Computed values

| formula | symmetry | functional | net spin moment [μ_B/atom] |
|---|---|---|---|
| C24H16CuF6O4 | #2 | r²SCAN+rVV10 | 0.02 |